Calculated properties

According to r2SCAN+rVV10 shifted to the HSE06 gap, KEuI3 (potassium europium iodide) [Cmcm, #63] has a refractive index along the a axis at 589 nm of 1.89, a refractive index for 589 nm light polarised parallel to the b-axis of 1.85 and a n (E ∥ c, λ = 589 nm) of 1.86.